compound & space group & functional & result \\
\hline
orthorhombic BeN$_{2}$Ti$_{4}$ & Cmcm & r2SCAN & unit-cell volume (28 atoms) 324.2 Å³; volume per atom 11.58 Å³ \\
tetragonal NbO$_{6}$Pb$_{2}$Ti & P4/mmm & PET-OMat-S (machine-learned potential) & unit cell volume (Z = 1) 132.7 Å³; volume per atom 13.27 Å³ \\
orthorhombic CuNbZn$_{2}$ & Cmmm & r2SCAN & unit cell volume 113.2 Å³; number of atoms in the cell 8 \\
NH4Cl & P-43m & rev-vdW-DF2 & volume of the conventional unit cell 55.74 Å³; number of atoms in the cell 6 \\
tetragonal HfTi$_{2}$Zn & P4/mmm & r2SCAN & volume of the unit cell 70.00 Å³; number of formula units Z 1 \\
orthorhombic GaIn$_{3}$Te$_{4}$ & Cmcm & PBEsol & volume of the unit cell (32 atoms) 951.5 Å³ \\
monoclinic HfO$_{8}$Ti$_{2}$Zr & C2/m & r2SCAN & unit cell volume 276.9 Å³; number of formula units Z 2 \\
cubic platinum (Pt) & Fm$\bar{3}$m & LAK & unit-cell volume (4 atoms) 64.21 Å³ \\
orthorhombic B$_{2}$CoIr$_{2}$Sc & Cmmm & r2SCAN & unit-cell volume 142.2 Å³; number of atoms in the cell 12; volume per atom 11.85 Å³ \\
orthorhombic CoNi$_{2}$Pt & Pmmm & EAM (force field) & unit-cell volume (4 atoms) 46.49 Å³; volume per atom 11.62 Å³ \\
Cd2ZnS3 & Cmc21 & r2SCAN & unit cell volume 558.5 Å³; number of formula units Z 4 \\
rock salt zirconium carbide & - & PBE & cell volume 103.9 Å³; number of formula units Z 4 \\
tetragonal BiNOTh$_{2}$ & I$\bar{4}$m2 & MACE-MPA-0 (machine-learned potential) & unit-cell volume (Z = 2) 215.3 Å³; volume per atom 21.53 Å³ \\
Lu4Hf3O12 & P-1 & HSE06 & volume of the conventional unit cell 241.3 Å³; number of atoms in the cell 19; volume per atom 12.70 Å³ \\
trigonal Hg$_{2}$SSe & P3m1 & rev-vdW-DF2 & unit cell volume 114.4 Å³; number of atoms in the cell 4 \\
delafossite copper indium oxide & - & PBE & unit cell volume (hexagonal axes, 12 atoms) 171.3 Å³; volume per atom 14.27 Å³ \\
triclinic F$_{6}$LaTl & P1 & r2SCAN & cell volume (24 atoms) 308.2 Å³ \\
orthorhombic AlCaGe$_{2}$Y & Pnma & PBEsol & unit cell volume (Z = 4) 420.6 Å³ \\
orthorhombic SiSn & Pmm2 & PBEsol & unit cell volume 214.5 Å³; number of formula units Z 4 \\
monoclinic As$_{5}$GaIn$_{5}$N & Cm & PBEsol & cell volume V (Z = 2) 593.2 Å³; volume per atom 24.71 Å³ \\
tetragonal In$_{3}$Pt$_{4}$Y$_{2}$Zn & P$\bar{4}$m2 & SevenNet-0 (machine-learned potential) & cell volume 208.9 Å³; number of atoms in the cell 10 \\
tetragonal Ag$_{4}$Cu & I4/m & SevenNet-0 (machine-learned potential) & cell volume V (10 atoms) 168.8 Å³ \\
Y3PtCd2 & P-3m1 & MACE-MPA-0 (machine-learned potential) & unit-cell volume (Z = 1) 146.6 Å³ \\
monoclinic nickel tantalate (NiTa$_{2}$O$_{6}$) & C2/m & PET-OMat-S (machine-learned potential) & unit-cell volume 225.6 Å³; number of atoms in the cell 18 \\